DFT results

Hf5Si3 (0001) deposited on germanium (111); r2SCAN+rVV10 (remark: this method failed a lab check: work of separation); separation work: 2.89 J/m^2
sodium chloride (100) deposited on yttrium scandate (001), fit 2; r2SCAN+rVV10; separation work: 0.591 J/m^2; shortest nearest-neighbor distance across the interface: 2.30 Å; interface dipole: -1.26 eV
Pb(001) on HfO2(110) (polar orthorhombic hafnia structure); r2SCAN+rVV10 (remark: this method failed a lab check: a work of adhesion's change between two substrates); ideal work of separation (W_sep): 0.680 J/m^2; work of adhesion (capped at twice the metal surface energy): 0.680 J/m^2; Young–Dupré contact angle: 62.7 °
Pmn21 Cu2MgSiS4(010) on P42/nmc ZrO2(101); r2SCAN+rVV10; separation work: 0.86 J/m^2; shortest nearest-neighbor distance across the interface: 2.04 Å; interface dipole: 0.95 eV